DFT results

1. orthorhombic Pb<sub>2</sub>ZnF<sub>6</sub> (space group Imm2, No. 44): HSE06 hybrid DFT unit cell volume (Z = 2) 266.2 Å³
2. monoclinic Ba<sub>8</sub>GdZrTi<sub>5</sub>TaO<sub>24</sub> (space group Cm, No. 8): r2SCAN meta-GGA unit cell volume (Z = 2) 1116 Å³
3. orthorhombic Cd<sub>2</sub>ZnTe<sub>3</sub> (space group Imm2, No. 44): PET-MAD-S 1.6 (machine-learned potential) conventional cell volume (Z = 2) 393.6 Å³
4. hexagonal silica (space group P6<sub>2</sub>22, No. 180): r2SCAN meta-GGA unit cell volume 123.0 Å³, number of atoms in the cell 9
5. Al2B6N5P3 (space group P3m1): DFT (PBEsol) unit cell volume 148.0 Å³, number of atoms in the cell 16
6. tetragonal americium dioxide (space group I4<sub>1</sub>/amd, No. 141): DFT (PBEsol) conventional cell volume 198.9 Å³, number of atoms in the cell 12
7. Zr2BN (space group Cmcm): PET-OMat-S (machine-learned potential) cell volume 207.0 Å³, number of formula units Z 4
8. monoclinic Sb<sub>3</sub>O<sub>4</sub>F<sub>7</sub> (space group P2<sub>1</sub>/m, No. 11): r2SCAN+rVV10 conventional cell volume (56 atoms) 766.6 Å³
9. tetragonal Ga<sub>4</sub>GeS<sub>4</sub> (space group I-4, No. 82): r2SCAN+rVV10 unit-cell volume 392.2 Å³, number of atoms in the cell 18
10. RuIn2 (space group Fddd): DFT (PBEsol) cell volume V 431.3 Å³, number of atoms in the cell 24
11. triclinic Cs<sub>4</sub>NaPbNS<sub>3</sub> (space group P-1, No. 2): r2SCAN meta-GGA conventional cell volume (80 atoms) 2881 Å³
12. tetragonal CuMnS<sub>2</sub> (space group P-4m2, No. 115): r2SCAN meta-GGA unit cell volume (4 atoms) 75.72 Å³
13. monoclinic Lu<sub>2</sub>TiCo<sub>3</sub> (space group P2/m, No. 10): r2SCAN meta-GGA (remark: doubtful) unit-cell volume (Z = 1) 96.30 Å³
14. orthorhombic Al<sub>3</sub>B<sub>3</sub>N<sub>5</sub>P (space group Amm2, No. 38): PET-OMAD-S (machine-learned potential) unit cell volume (24 atoms) 258.1 Å³
15. cubic Cs<sub>2</sub>HgCoCl<sub>6</sub> (space group Fm-3m, No. 225): r2SCAN+rVV10 unit cell volume 1064 Å³, number of formula units Z 4
16. C10H18Br2N4S2Sn (space group P-1): PET-OMAD-S+D3(BJ) (machine-learned potential) volume of the unit cell (Z = 1) 392.7 Å³, volume per atom 10.61 Å³